Computed values

alpha-NbO2; r2SCAN; mean Bader atomic volume of oxygen: 12.5 Å^3
monoclinic Ba3Pd2Sr2 (C2/m); r2SCAN; C46: -1.8 GPa